First-principles data

[PBEsol+DMFT] Al3Co4Ti (I4/mmm), P = 9 GPa: Sommerfeld parameter γ = 24.384 mJ/(mol K²)
[r²SCAN] LuCuS2 (P3m1): isochoric heat capacity C_V at T = 50 K = 29.6 J/(mol K), isochoric heat capacity C_V at T = 100 K = 58.8 J/(mol K), isochoric heat capacity C_V at T = 200 K = 84.4 J/(mol K), isochoric heat capacity C_V at T = 298 K = 92.0 J/(mol K), isochoric heat capacity C_V at T = 600 K = 97.6 J/(mol K), isochoric heat capacity C_V at T = 1000 K = 99.2 J/(mol K)
[PBEsol+DMFT] CuNiS2 (P-4m2): Sommerfeld parameter γ = 11.112 mJ/(mol K²)
[a learned potential, harmonic, on a structure that the potential relaxed and DFT didn't] Bi2SiO5 (Cmc21): first phononic band gap edge ratio from a machine-learned interatomic potential (upper/lower, 1 when there is no gap) = 1.26, zero-point energy from a machine-learned potential = 69.3 meV/atom, S_vib (298 K, MLIP) = 182.4 J/(mol K)
[r²SCAN] Nb7Ta4 (P-1): energy above the convex hull = 4 meV/atom, cohesive energy (E_coh) = 6.99 eV/atom, DOS(E_F) = 1.33 per eV per atom, bare electronic specific heat coefficient γ = 34.5 mJ/(mol K²), volumetric mass density = 11.5 g/cm³, formation energy with SOC = -0.003 eV/atom
[r²SCAN+U] barium manganese tantalate (Ba3MnTa2O9) (P-3m1): S_vib at 50 K = 32 J/(mol K), S_vib at 100 K = 111 J/(mol K), S_vib at 200 K = 260 J/(mol K), S_vib at 298 K = 374 J/(mol K), S_vib at 600 K = 606 J/(mol K), S_vib at 1000 K = 790 J/(mol K)
[r²SCAN] Bi4F15 (R-3c): energy above the convex hull = 3 meV/atom, cohesive energy (E_coh) = 3.47 eV/atom, DOS(E_F) = 0.24 per eV per atom, bare electronic specific heat coefficient γ = 11.0 mJ/(mol K²), volumetric mass density = 6.26 g/cm³, formation energy with SOC = -2.166 eV/atom
[r²SCAN+rVV10] Ba2Pt (R-3m): S_vib at 50 K = 41.7 J/(mol K), S_vib at 100 K = 84.3 J/(mol K), S_vib at 200 K = 133.8 J/(mol K), S_vib at 298 K = 163.2 J/(mol K), S_vib at 600 K = 215.1 J/(mol K), S_vib at 1000 K = 253.2 J/(mol K)